Task: estimate the r2SCAN+rVV10 result for Lu3Se4 (space group C2/m).
Answer: current spin polarization (I_maj − I_min)/(I_maj + I_min) 0.00 %, v_F (rms) 6.95 10⁵ m/s, minimum plasma frequency over all directions 3.17 eV, resistivity–mean free path product 28.0 10⁻¹⁶ Ω m², best-axis resistivity scaling figure of merit ρ_0 × λ 21.9 10⁻¹⁶ Ω m² and ρλ along the worst axis 34.4 10⁻¹⁶ Ω m²

Q: What does r2SCAN+rVV10 give for Zr2RhCu (space group P2_1/m)?
A: The current spin polarization (I_maj − I_min)/(I_maj + I_min) is 0.00 %, the v_F (rms) is 3.32 10⁵ m/s, the minimum plasma frequency over all directions is 2.83 eV, the resistivity–mean free path product is 20.0 10⁻¹⁶ Ω m², the best-axis resistivity scaling figure of merit ρ_0 × λ is 17.9 10⁻¹⁶ Ω m² and the ρλ along the worst axis is 21.9 10⁻¹⁶ Ω m².

Task: estimate the r2SCAN+rVV10 result for MgPt2Ge (space group Cmcm).
Answer: current spin polarization (I_maj − I_min)/(I_maj + I_min) 0.00 %, v_F (rms) 8.32 10⁵ m/s, minimum plasma frequency over all directions 3.73 eV, resistivity–mean free path product 16.8 10⁻¹⁶ Ω m², best-axis resistivity scaling figure of merit ρ_0 × λ 11.8 10⁻¹⁶ Ω m² and ρλ along the worst axis 31.6 10⁻¹⁶ Ω m²